LaIrGe in I4₁md; PBEsol + spin-orbit coupling; Fermi velocity v_F (rms) 0.33 ×10⁶ m/s; electron–phonon coupling-weighted log-average phonon energy ħω_log 8.4 meV; coupling-weighted RMS phonon energy 11 meV; λ⟨ω²⟩ 60 meV²; λ-weighted median phonon energy 8.0 meV; phonon cutoff energy 32 meV
ScNi₇ in P6̄m2; DFT-r2SCAN; plasma frequency 3.70 eV; rms band velocity at the Fermi level 2.13 ×10⁵ m/s; product of resistivity and mean free path 9.81 ×10⁻¹⁶ Ω m²; minimum plasma energy ħω_p 3.29 eV; Drude plasma energy (maximum over directions) 4.41 eV; resistivity × MFP along the best axis 6.35 ×10⁻¹⁶ Ω m²
In₈PoS₇Se₄ in P1, middle pair; MS1 (remark: doubtful: it includes the strain energy of another functional's geometry); E_int of the pair (< 0 for attraction) 0.010 eV
α-RbN3 in I4/mcm; DFT-r2SCAN; calculated direct gap E_g^dir 4.70 eV
ordered MgTe₀.₇₅S₀.₂₅ in Pmm2, electrons in the conduction band; r2SCAN + spin-orbit coupling; thermopower S with 1e+18 carriers/cm³ at 300 K -332 μV/K; thermopower S with 1e+19 carriers/cm³ at 300 K -151 μV/K; thermopower S with 1e+20 carriers/cm³ at 300 K -43 μV/K
Zn₄Si₂O₇(OH)₂ in Cm; DFT-r2SCAN; mean Bader atomic volume of zinc 11.1 Å3; mean Bader atomic volume of hydrogen 3.0 Å3; mean Bader atomic volume of silicon 2.8 Å3; mean Bader atomic volume of oxygen 16.8 Å3
calcite-type GaBO3 in R-3c, holes; HSE06 + spin-orbit coupling; (PF/τ)_max (300 K) 52 ×10¹⁰ W/(m K² s); (PF/τ)_max (600 K) 73 ×10¹⁰ W/(m K² s); (PF/τ)_max (900 K) 77 ×10¹⁰ W/(m K² s)
ZrMn₂Si₂ in I4/mmm; DFT-r2SCAN; abs(C_Q) for Mn 24.0 MHz; max. NQR freq. (Mn) 7.21 MHz; EFG tensor eigenvalue V_zz for Si 0.70 ×10²¹ V/m²; Si-site field-gradient asymmetry parameter 0.00